r²SCAN+U+rVV10 predicts that thallium manganese trichloride [#62] has an electric field gradient V_zz at Tl of -4.60 ×10²¹ V/m², a Tl-site field-gradient asymmetry parameter of 0.05, an electric field gradient V_zz at Mn of 1.67 ×10²¹ V/m², a Mn-site field-gradient asymmetry parameter of 0.90, a Mn quadrupolar coupling magnitude of 13.3 MHz and a highest nuclear quadrupole resonance frequency of manganese of 3.59 MHz.
r²SCAN gives LaRh6Ge3Si [#187] an electric field gradient V_zz at La of -4.47 ×10²¹ V/m², a La-site field-gradient asymmetry parameter of 0.00, a La quadrupolar coupling magnitude of 22.3 MHz, a highest nuclear quadrupole resonance frequency of lanthanum of 4.78 MHz, an electric field gradient V_zz at Ge of 7.91 ×10²¹ V/m² and a Ge-site field-gradient asymmetry parameter of 0.25.
r²SCAN gives LaOsSi [P4/nmm] an electric field gradient V_zz at La of -5.85 ×10²¹ V/m², a La-site field-gradient asymmetry parameter of 0.00, a La quadrupolar coupling magnitude of 29.1 MHz, a highest nuclear quadrupole resonance frequency of lanthanum of 6.25 MHz, an electric field gradient V_zz at Si of 0.13 ×10²¹ V/m² and a Si-site field-gradient asymmetry parameter of 0.00.
r²SCAN gives La8Mg2Al [C2/m] an electric field gradient V_zz at Mg of 0.20 ×10²¹ V/m², a Mg-site field-gradient asymmetry parameter of 0.82, a Mg quadrupolar coupling magnitude of 0.948 MHz, a highest nuclear quadrupole resonance frequency of magnesium of 0.258 MHz, an electric field gradient V_zz at Al of 0.49 ×10²¹ V/m² and an Al-site field-gradient asymmetry parameter of 0.90.
r²SCAN predicts that Cs2Pa3NpO12 [#166] has an electric field gradient V_zz at Np of 9.62 ×10²¹ V/m² and a Np-site field-gradient asymmetry parameter of 0.00.
r²SCAN+rVV10 gives AgSnSeS [#99] an electric field gradient V_zz at Ag of 4.37 ×10²¹ V/m², an Ag-site field-gradient asymmetry parameter of 0.00, an electric field gradient V_zz at Sn of -12.9 ×10²¹ V/m², a Sn-site field-gradient asymmetry parameter of 0.00, an electric field gradient V_zz at Se of -22.1 ×10²¹ V/m² and a Se-site field-gradient asymmetry parameter of 0.00.
r²SCAN predicts that BaCu2Al2 [#139] has an electric field gradient V_zz at Ba of -4.07 ×10²¹ V/m², a Ba-site field-gradient asymmetry parameter of 0.00, a Ba quadrupolar coupling magnitude of 23.2 MHz, a highest nuclear quadrupole resonance frequency of barium of 11.6 MHz, an electric field gradient V_zz at Cu of 1.37 ×10²¹ V/m² and a Cu-site field-gradient asymmetry parameter of 0.00.
r²SCAN predicts that Ag6In5Ga [#71] has an electric field gradient V_zz at Ga of 1.41 ×10²¹ V/m², a Ga-site field-gradient asymmetry parameter of 0.45, a Ga quadrupolar coupling magnitude of 5.84 MHz and a highest nuclear quadrupole resonance frequency of gallium of 3.02 MHz.
r²SCAN+U gives Nb3VO8 [#8] an electric field gradient V_zz at V of -1.38 ×10²¹ V/m², a V-site field-gradient asymmetry parameter of 0.35, a V quadrupolar coupling magnitude of 1.73 MHz and a highest nuclear quadrupole resonance frequency of vanadium of 0.367 MHz.
r²SCAN gives Ba2VH6 [Fm-3m] an electric field gradient V_zz at Ba of 0.122 ×10²¹ V/m², a Ba-site field-gradient asymmetry parameter of 0.00, a Ba quadrupolar coupling magnitude of 0.697 MHz, a highest nuclear quadrupole resonance frequency of barium of 0.349 MHz, an electric field gradient V_zz at V of -0.03 ×10²¹ V/m² and a V-site field-gradient asymmetry parameter of 0.00.
r²SCAN+rVV10 gives Cs3KTh2Se6 [#12] an electric field gradient V_zz at K of 2.18 ×10²¹ V/m², a K-site field-gradient asymmetry parameter of 0.51, a K quadrupolar coupling magnitude of 3.19 MHz, a highest nuclear quadrupole resonance frequency of potassium of 1.66 MHz, an electric field gradient V_zz at Th of 15.0 ×10²¹ V/m² and a Th-site field-gradient asymmetry parameter of 0.58.
r²SCAN predicts that Au2PdGa [P4/mmm] has an electric field gradient V_zz at Pd of -6.19 ×10²¹ V/m², a Pd-site field-gradient asymmetry parameter of 0.00, a Pd quadrupolar coupling magnitude of 98.7 MHz, a highest nuclear quadrupole resonance frequency of palladium of 29.6 MHz, an electric field gradient V_zz at Ga of 1.42 ×10²¹ V/m² and a Ga-site field-gradient asymmetry parameter of 0.00.
r²SCAN gives MgPd5Au2 [#55] an electric field gradient V_zz at Mg of 0.22 ×10²¹ V/m², a Mg-site field-gradient asymmetry parameter of 0.58, a Mg quadrupolar coupling magnitude of 1.05 MHz and a highest nuclear quadrupole resonance frequency of magnesium of 0.297 MHz.
r²SCAN+rVV10 predicts that KInH [#166] has an electric field gradient V_zz at K of -0.45 ×10²¹ V/m², a K-site field-gradient asymmetry parameter of 0.00, a K quadrupolar coupling magnitude of 0.658 MHz, a highest nuclear quadrupole resonance frequency of potassium of 0.329 MHz, an electric field gradient V_zz at In of 9.37 ×10²¹ V/m² and an In-site field-gradient asymmetry parameter of 0.00.
r²SCAN gives BaMg4Sn8 [#139] an electric field gradient V_zz at Ba of 0.50 ×10²¹ V/m², a Ba-site field-gradient asymmetry parameter of 0.00, a Ba quadrupolar coupling magnitude of 2.84 MHz, a highest nuclear quadrupole resonance frequency of barium of 1.42 MHz, an electric field gradient V_zz at Mg of -0.27 ×10²¹ V/m² and a Mg-site field-gradient asymmetry parameter of 0.77.
r²SCAN+rVV10 predicts that Ba3YbInS6 [#167] has an electric field gradient V_zz at Ba of 4.45 ×10²¹ V/m², a Ba-site field-gradient asymmetry parameter of 0.05, a Ba quadrupolar coupling magnitude of 25.4 MHz, a highest nuclear quadrupole resonance frequency of barium of 12.7 MHz, an electric field gradient V_zz at In of -1.68 ×10²¹ V/m² and an In-site field-gradient asymmetry parameter of 0.19.
r²SCAN+rVV10 gives C14H14CoN2O4 [#2] an electric field gradient V_zz at Co of -17.1 ×10²¹ V/m², a Co-site field-gradient asymmetry parameter of 0.12, a Co quadrupolar coupling magnitude of 173 MHz and a highest nuclear quadrupole resonance frequency of cobalt of 37.1 MHz.
r²SCAN predicts that Ni3AsS [#26] has an electric field gradient V_zz at As of 10.7 ×10²¹ V/m², an As-site field-gradient asymmetry parameter of 0.18, an As quadrupolar coupling magnitude of 80.2 MHz, a highest nuclear quadrupole resonance frequency of arsenic of 40.3 MHz, an electric field gradient V_zz at S of -1.84 ×10²¹ V/m² and a S-site field-gradient asymmetry parameter of 0.11.
r²SCAN gives La8Ge5Se [#82] an electric field gradient V_zz at Se of 5.23 ×10²¹ V/m² and a Se-site field-gradient asymmetry parameter of 0.00.
r²SCAN predicts that TiFe4Au [#216] has an electric field gradient V_zz at Ti of 0.00 ×10²¹ V/m², an electric field gradient V_zz at Fe of -7.64 ×10²¹ V/m², a Fe-site field-gradient asymmetry parameter of 0.00 and an electric field gradient V_zz at Au of 0.00 ×10²¹ V/m².
r²SCAN gives Ti4Mn2Ga5 [#10] an electric field gradient V_zz at Mn of 1.90 ×10²¹ V/m², a Mn-site field-gradient asymmetry parameter of 0.54, a Mn quadrupolar coupling magnitude of 15.1 MHz and a highest nuclear quadrupole resonance frequency of manganese of 4.32 MHz.
r²SCAN predicts that Ti8Ir2Ga [#12] has an electric field gradient V_zz at Ga of 5.36 ×10²¹ V/m², a Ga-site field-gradient asymmetry parameter of 0.06, a Ga quadrupolar coupling magnitude of 22.2 MHz and a highest nuclear quadrupole resonance frequency of gallium of 11.1 MHz.
r²SCAN+rVV10 predicts that Ba3Ca3As4P2 [#189] has an electric field gradient V_zz at Ba of -5.26 ×10²¹ V/m², a Ba-site field-gradient asymmetry parameter of 0.08, a Ba quadrupolar coupling magnitude of 30.0 MHz, a highest nuclear quadrupole resonance frequency of barium of 15.0 MHz, an electric field gradient V_zz at Ca of -1.27 ×10²¹ V/m² and a Ca-site field-gradient asymmetry parameter of 0.52.
r²SCAN gives In2Ti3Se6 [#2] an electric field gradient V_zz at In of -3.72 ×10²¹ V/m², an In-site field-gradient asymmetry parameter of 0.35, an In quadrupolar coupling magnitude of 69.5 MHz and a highest nuclear quadrupole resonance frequency of indium of 11.5 MHz.